crystal  space group  system  functional  remark  result
Ir$_6$Ta$_7$  No. 166  -  r²SCAN  -  DOS within ~0.4 eV of E$_F$ 0.779 states/eV per atom
Pt$_5$RhNi$_4$  No. 123  -  r2SCAN + SOC  -  μ₀H_K 16 T; magnetic hardness parameter 3.76; theoretical limit of the magnetic energy product (BH)_max 66 kJ/m³; spin contribution to the magnetization 0.57 T
AgYTe$_2$(101)/InP(111)B junction, lattice match 2  -  -  r2SCAN+rVV10 with HSE06 band edges  -  valence band offset (AgYTe$_2$ relative to InP) 0.142 eV; conduction band offset (AgYTe$_2$ relative to InP) 0.198 eV
orthorhombic Cu$_2$BaSe$_2$  -  neutral vacancy on the copper sublattice (V$_\text{Cu}$), Cu-rich growth conditions, 4c site at fractional coordinates (0.08, 0.25, 0.46)  r²SCAN  -  defect formation energy without geometry optimisation -0.12 eV
In$_2$CuRh$_4$Fe  No. 123  -  r²SCAN  -  absorption cross section per unit volume of a small sphere in water from 400 to 700 nm 14 μm²/μm³; absorption cross section per unit volume of a small sphere in water from 700 to 1350 nm 4.1 μm²/μm³
C$_{14}$H$_{16}$Ag$_2$F$_6$N$_6$O$_8$S$_2$  No. 12  -  r2SCAN+rVV10  without LO-TO splitting  top zone-centre optical mode 3663 cm^-1
BiNaSi$_2$O$_6$  No. 15  -  r2SCAN shifted to the HSE06 gap  -  direct absorption edge (α = 1 μm⁻¹) 5.14 eV; calculated onset–gap separation (E$_{onset}$ − E$_{gap}$) 0.03 eV; direct absorption edge (α = 10 μm⁻¹) 5.60 eV; coefficient of direct absorption for 589 nm light 0.00 per μm; η$_{max}$ of an ideal 0.5 μm thick solar cell (direct transitions only) 0.0 %
wittichenite (Cu$_3$BiS$_3$)  -  tin incorporated on the bismuth sublattice (Sn$_\text{Bi}$)  r2SCAN with HSE06 band edges  -  (0/1-) thermodynamic transition level above the valence band edge 0.07 eV; (0/1-) thermodynamic transition level below the conduction band edge 1.64 eV
ScSbO$_4$  No. 65  -3% equibiaxial strain in (010), other strain components zero  r2SCAN0  -  calculated VBM–CBM gap 5.26 eV
Sc3Co2Ni  P4/mmm  -  r²SCAN  -  Co-site V$_{zz}$ 0.52 ×10²¹ V/m²; η of the EFG at Co 0.00; Co quadrupolar coupling constant C$_Q$ (absolute value) 5.31 MHz; highest Co NQR frequency 1.14 MHz; Ni-site V$_{zz}$ -0.77 ×10²¹ V/m²; η of the EFG at Ni 0.00
In6IrO12  R-3  at 300 K  r²SCAN  -  median phonon mean free path for heat conduction 48 nm; median group velocity of heat-carrying phonons 2.9 km s⁻¹; median relaxation time of heat-carrying phonons 13 ps
Mo$_4$V$_3$Ti  No. 123  -  r²SCAN  -  Drude plasma frequency 7.34 eV; root-mean-square Fermi velocity 5.30 ×10⁵ m/s; resistivity–mean free path product (ρλ) 5.63 ×10⁻¹⁶ Ω m²; ω$_p$,min 7.24 eV; maximum plasma energy ħω_p 7.54 eV; product of bulk resistivity and mean free path (ρ$_{0λ}$) along the optimal axis 5.49 ×10⁻¹⁶ Ω m²
PdCu5Sn2  Pmm2  -  DFT-LDA  doubtful: it includes the strain energy of another functional's geometry  formation enthalpy -0.11 eV per atom
AlZnCa$_6$  No. 139  -  r²SCAN  -  Drude plasma frequency 3.39 eV; root-mean-square Fermi velocity 4.63 ×10⁵ m/s; resistivity–mean free path product (ρλ) 21.5 ×10⁻¹⁶ Ω m²; ω$_p$,min 2.89 eV; maximum plasma energy ħω_p 4.20 eV; product of bulk resistivity and mean free path (ρ$_{0λ}$) along the optimal axis 14.8 ×10⁻¹⁶ Ω m²
H5NCl2  Imm2  at 4 GPa  r2SCAN+D3(BJ)  -  min. optical phonon freq. at Γ (imag. as negative) 126.5 cm^-1
GaRu$_5$Hf$_2$B$_2$  No. 127  -  r²SCAN  -  perceptual lightness L* 72; a* 1; b* (CIELAB color) -3; C* (CIELAB color) 3